Simulation summary

We ran r2SCAN on orthorhombic Sr<sub>4</sub>GeSi<sub>3</sub> [Pmm2] and found that its Drude plasma frequency is 2.22 eV, its square root of the mean-square Fermi velocity is 4.44 ×10⁵ m/s, its interconnect figure of merit ρλ is 46.8 ×10⁻¹⁶ Ω m², its ω<sub>p</sub>,min is 1.38 eV, its ħω_p (max) is 2.94 eV and its ρλ along the most favorable axis is 29.0 ×10⁻¹⁶ Ω m².
We ran r2SCAN on tetragonal MgHf<sub>2</sub>Zr<sub>3</sub> [P4/mmm] and found that its Drude plasma frequency is 3.88 eV, its square root of the mean-square Fermi velocity is 3.59 ×10⁵ m/s, its interconnect figure of merit ρλ is 12.8 ×10⁻¹⁶ Ω m², its ω<sub>p</sub>,min is 2.94 eV, its ħω_p (max) is 4.27 eV and its ρλ along the most favorable axis is 10.3 ×10⁻¹⁶ Ω m².
When orthorhombic Sc<sub>5</sub>Pt<sub>6</sub>In [Immm] is calculated with r2SCAN, the Drude plasma frequency is 4.95 eV, the square root of the mean-square Fermi velocity is 6.00 ×10⁵ m/s, the interconnect figure of merit ρλ is 12.8 ×10⁻¹⁶ Ω m², the ω<sub>p</sub>,min is 4.15 eV, the ħω_p (max) is 6.03 eV and the ρλ along the most favorable axis is 9.12 ×10⁻¹⁶ Ω m².
We ran r2SCAN on Ta12Sn3As [Pmmm] and found that its Drude plasma frequency is 3.10 eV, its square root of the mean-square Fermi velocity is 2.50 ×10⁵ m/s, its interconnect figure of merit ρλ is 15.3 ×10⁻¹⁶ Ω m², its ω<sub>p</sub>,min is 2.98 eV, its ħω_p (max) is 3.20 eV and its ρλ along the most favorable axis is 14.6 ×10⁻¹⁶ Ω m².